DFT results

- Ti2SnC MAX phase: r2SCAN conventional cell volume 119.0 Å³, number of formula units Z 2, volume per atom 14.88 Å³